Simulation summary

## LiInTe2 in P-3m1
MACE-MPA-0 (machine-learned potential) results
lowest optical phonon at the zone centre (negative if imaginary): 71.18 cm⁻¹

## BaSrCa2P2O in I4mm, tetragonal, ε_[001] = -1%, uniaxial
HISS results
lowest optical phonon at the zone centre (negative if imaginary): 84.78 cm⁻¹

## ThOHCl in R-3m
rVV10 results
lowest optical phonon at the zone centre (negative if imaginary): 64.82 cm⁻¹

## ScGe2NbO8 in I-4m2, tetragonal
GGA-PBEsol results
lowest optical phonon at the zone centre (negative if imaginary): 94.78 cm⁻¹
mean electronic relative permittivity: 5.078
mean lattice thermal conductivity at 300 K: 8.425 W/(m K)
lattice thermal conductivity across the c axis at 300 K: 7.966 W/(m K)
lattice thermal conductivity along the c axis at 300 K: 9.342 W/(m K)
mean lattice thermal conductivity at 300 K with a single isotope of each element: 8.479 W/(m K)

## ordered Ba3In0.5Ga0.5O5 in I-42m, tetragonal
r²SCAN results
lowest optical phonon at the zone centre (negative if imaginary): -33.06 cm⁻¹

## alpha-lead monoxide in P4/nmm, tetragonal, biaxial ε_∥ = +3%, (110) plane
r2SCAN+rVV10 results
lowest optical phonon at the zone centre (negative if imaginary): 79.87 cm⁻¹

## Hf2Zr2Al3 in P6/mmm, hexagonal
HISS results
lowest optical phonon at the zone centre (negative if imaginary): 116.9 cm⁻¹

## YScIn2N4 in Cmmm
r²SCAN results
lowest optical phonon at the zone centre (negative if imaginary): 114.6 cm⁻¹

## CdZrZn2 in P4/mmm
SOGGA results
lowest optical phonon at the zone centre (negative if imaginary): 97.26 cm⁻¹

## In2Al5Sb6As in R3m, rhombohedral
PET-MAD-S 1.6+D3(BJ) (machine-learned potential) results
lowest optical phonon at the zone centre (negative if imaginary): 23.48 cm⁻¹

## BaIn2PbO6 in R-3
HSE results
lowest optical phonon at the zone centre (negative if imaginary): 68.69 cm⁻¹

## RbCa2BO3Br2 in R32, rhombohedral
DFT-LDA results
lowest optical phonon at the zone centre (negative if imaginary): 10.97 cm⁻¹

## YPtAuAg in I-4m2, tetragonal, ε_[001] = -0.5%, uniaxial
PET-OMat-S (machine-learned potential) results
lowest optical phonon at the zone centre (negative if imaginary): 84.32 cm⁻¹

## VRuPtPd in Pmmm, orthorhombic
GGA-PBEsol results
lowest optical phonon at the zone centre (negative if imaginary): 34.35 cm⁻¹

## Ti2MoAl in P42/mmc, tetragonal
HSE results
lowest optical phonon at the zone centre (negative if imaginary): -58.53 cm⁻¹

## NbPd2Al in P4/mmm, tetragonal, pressurized to 8 GPa
MACE-MPA-0 (machine-learned potential) results
lowest optical phonon at the zone centre (negative if imaginary): 116.0 cm⁻¹

## Hg2Cd4S3Se3 in P3m1
SOGGA results
lowest optical phonon at the zone centre (negative if imaginary): 18.85 cm⁻¹

## BAl4As4Sb in I-4m2, +4.5% shear strain between [100] and [001]
vdW-DF2 results
lowest optical phonon at the zone centre (negative if imaginary): 59.13 cm⁻¹

## BeZnSe2 in Pmc21, orthorhombic
HSE results
lowest optical phonon at the zone centre (negative if imaginary): 64.09 cm⁻¹

## YVS4 in P-1, triclinic
HSE06+D3 results
lowest optical phonon at the zone centre (negative if imaginary): 79.25 cm⁻¹

## ordered In0.8Al0.2As0.2P0.8 in R3m, rhombohedral
GGA-PBEsol results
lowest optical phonon at the zone centre (negative if imaginary): 35.42 cm⁻¹
mean lattice thermal conductivity at 300 K: 19.73 W/(m K)
lattice thermal conductivity across the c axis at 300 K: 22.82 W/(m K)
mean lattice thermal conductivity at 300 K with a single isotope of each element: 19.78 W/(m K)

## NiPt2 in I4/mmm
PET-OMat-S (machine-learned potential) results
lowest optical phonon at the zone centre (negative if imaginary): 94.03 cm⁻¹

## Mg2CdSe2Te in Cmc21, -3% uniaxial strain along [100], other dimensions held
r²SCAN results
lowest optical phonon at the zone centre (negative if imaginary): 38.56 cm⁻¹
mean electronic relative permittivity: 5.173
long-wavelength refractive index (mean over directions): 2.275

## SrSn4Se5 in Immm, orthorhombic, ε_[010] = -2%, uniaxial
r²SCAN results
lowest optical phonon at the zone centre (negative if imaginary): -41.11 cm⁻¹